First-principles data

- Ni3BiO6 [Pc, no. 7]: r²SCAN+U+rVV10 cell volume (40 atoms) 415.6 Å³
- Al9Nb2Ti [Fmmm, no. 69]: DFT (PBEsol) unit cell volume (Z = 4) 750.7 Å³, volume per atom 15.64 Å³
- Ga2Mg2Te5 [C2, no. 5]: hybrid DFT (HSE06) unit-cell volume (18 atoms) 598.3 Å³, volume per atom 33.24 Å³
- NaBaAgHfS4 [I-4]: SCAN+rVV10 cell volume 404.0 Å³, number of atoms in the cell 16
- HfSb [P6_3/mmc, no. 194]: rVV10 volume of the conventional unit cell 201.6 Å³, number of atoms in the cell 8
- NbAlO4 [P-4m2, no. 115]: PET-MAD-S 1.6 (machine-learned potential) unit cell volume 59.25 Å³, number of atoms in the cell 6
- Ti2AlN [P63/mmc]: DFT (PBEsol) volume of the conventional unit cell (Z = 2) 103.1 Å³
- InScYN3 [Imm2, no. 44]: DFT (PBE) volume of the conventional unit cell 157.6 Å³, number of atoms in the cell 12
- rock-salt NaBr [Fm-3m]: PBE+D4 volume of the conventional unit cell (Z = 4) 209.8 Å³, volume per atom 26.23 Å³
- RhY3 [Pnma, no. 62]: DFT (r2SCAN) unit cell volume (16 atoms) 436.3 Å³
- ZrNi12Al3 [P4/mmm]: DFT (r2SCAN) cell volume V 182.7 Å³, number of atoms in the cell 16, volume per atom 11.42 Å³
- Ga2Mn2Y2Ge [C2/m, no. 12]: DFT (r2SCAN) cell volume V 261.3 Å³, number of formula units Z 2
- NbPdGe [P63/mmc]: hybrid DFT (HSE06) cell volume (Z = 2) 94.14 Å³, volume per atom 15.69 Å³
- NbYO4 [P2/c, no. 13]: DFT (PBEsol) unit cell volume 144.3 Å³, number of atoms in the cell 12
- tetragonal WO3 [P4/nmm, no. 129]: DFT (PBEsol) volume of the conventional unit cell (8 atoms) 111.5 Å³
- hexagonal-diamond Ge [P6_3/mmc, no. 194]: DFT (LDA) unit cell volume (4 atoms) 90.33 Å³
- Mg3Ca [Fm-3m, no. 225]: DFT (r2SCAN) conventional cell volume (16 atoms) 415.5 Å³
- Fe3HfB2 [P6/mmm, no. 191]: DFT (r2SCAN) unit cell volume 63.18 Å³, number of formula units Z 1
- VCs3S4 [Pnma, no. 62]: r²SCAN+rVV10 cell volume V 1073 Å³, number of formula units Z 4
- Be3ZnKF9 [P-6c2, no. 188]: r²SCAN+rVV10 unit cell volume 354.5 Å³, number of atoms in the cell 28
- MgSiSe3 [R-3, no. 148]: DFT (r2SCAN) unit-cell volume (hexagonal axes, Z = 6) 638.2 Å³
- AlIn4PN4 [Imm2, no. 44]: DFT (PBEsol) unit cell volume (Z = 2) 321.9 Å³
- WSi3C4 [P3m1, no. 156]: PET-OMAD-S (machine-learned potential) unit cell volume 174.8 Å³, number of atoms in the cell 16
- MoK12O6 [R-3, no. 148]: DFT (r2SCAN) unit cell volume (hexagonal axes) 2065 Å³, number of formula units Z 3
- Li3CrCl6 [R-3]: r²SCAN+U unit cell volume (hexagonal axes) 1217 Å³, number of atoms in the cell 60, volume per atom 20.28 Å³
- CaMgTe2 [P3m1]: DFT (PBEsol) volume of the conventional unit cell (4 atoms) 152.2 Å³
- Fe5W3 [P4/mmm, no. 123]: DFT (PBEsol) unit cell volume 100.8 Å³, number of formula units Z 1
- Al4Li9 [P-1, no. 2]: DFT (PBE) unit-cell volume 216.9 Å³, number of atoms in the cell 13
- Ir: DFT (PBE) cell volume V 57.94 Å³, number of atoms in the cell 4, volume per atom 14.49 Å³
- Ni15Pt [P-6m2, no. 187]: SevenNet-l3i5 (machine-learned potential) conventional cell volume (Z = 1) 178.6 Å³
- MoPb2O5 [C2/m, no. 12]: PET-OMat-S (machine-learned potential) unit cell volume 590.0 Å³, number of formula units Z 4
- Nb3B4 [Immm, no. 71]: PET-OMat-S (machine-learned potential) volume of the unit cell 148.6 Å³, number of atoms in the cell 14, volume per atom 10.61 Å³